Computed values

crystal; space group; case; functional; remark; result
LiSrRhH6; F-43m; -; r²SCAN; -; calculated band gap 3.51 eV
PbHf4GeAs6; No. 121; -; r²SCAN; without LO-TO splitting; highest-frequency Γ mode without LO–TO splitting 248 1/cm
IrCoCaB2; No. 119; -; r²SCAN; -; "interband ε_2 at 3 eV 6.9; interband ε_2 at 5 eV 6.3"
C34H20F4O2; No. 2; -; r2SCAN+rVV10; -; "C44 7.2 GPa; C55 13.2 GPa; C66 10.5 GPa; C14 0.1 GPa; C15 -5.9 GPa; C16 5.5 GPa"
ZnCdSeTe; No. 160; +1.6% biaxial (10-10) strain at constant perpendicular cell length; r²SCAN; -; "average nearest-neighbor distance ⟨d_NN⟩ 2.575 angstrom; minimum first-shell coordination distance d_min of Se 2.474 angstrom; longest Se–neighbour distance in the first coordination sphere 2.690 angstrom"
CrIn2BiS6; No. 11; -; r2SCAN+rVV10; metallic, and in good metals electrons carry most of the heat; "B/G 1.58; longitudinal wave speed c_L 3.39 km/s; sound velocity v_T (shear mode) 1.99 km/s; Debye sound velocity v_D 2.21 km/s; T_Debye 230 K; lower limit of lattice thermal conductivity 0.50 W/(m K)"
Zn2SrGeSi(100); No. 107; 6.5 Å thick layer; HSE06; -; work function Φ 3.86 eV
CaSrRb2As2; No. 115; -; r2SCAN+rVV10; -; volume per atom 36.6 A^3/atom
Pt9TiMg2; No. 123; -; r²SCAN; -; "Fermi-level DOS including spin-orbit effects 0.78 per eV per atom; cohesive energy with SOC 5.26 eV per atom"
palladium sulfate; No. 9; -; HSE06; -; calculated energy band gap of an isolated layer 3.11 eV
P4/nmm PaAs2(001) on P4/mmm TiAlN2(001) [rock salt (100)], fit 2; -; -; r2SCAN+rVV10; -; "separation work 1.48 J/m^2; smallest cross-interface atomic separation 2.63 angstrom; contact potential difference 2.96 eV"
CaGa2Se4; Fddd; interstitial Se; r2SCAN with HSE06 band edges; -; "zero-phonon line energy E_ZPL for capture of an electron by the defect with charge -1 1.56 eV; lattice reorganization energy λ (e⁻ capture, initial q = -1) 0.56 eV; mean energy of the phonons coupled to electron capture by a center of charge -1 16 meV; lower bound on the HR factor for electron capture at charge -1 34.1; configuration-coordinate crossing-point barrier for electron capture by the -1 charge state 0.45 eV; E_em (radiative e⁻ capture, initial charge -1) 1.00 eV"
V3AlO6F2; No. 25; -; r2SCAN+U; -; volume per atom 10.1 A^3/atom
WMo4Rh5; P4/mmm; -; r2SCAN+D3(BJ)+SOC; -; D(E) averaged from about 0.4 eV below to about 0.4 eV above E_F 0.586 states/eV per atom
a-HfO2/Ba3Ir interface; -; -; r²SCAN; a learned potential made the glass; work function Φ of the detached electrode 2.31 eV
CoAlBO4; Pnma; element: Co; PBEsol+U+V; -; "average Hubbard interaction ⟨U⟩ by the linear-response (LR) method 7.41 eV; mean extended Hubbard parameter V for metal–ligand pairs (linear response) 0.72 eV; fraction of d character at the top of the valence band in PBEsol+U+V 15 %"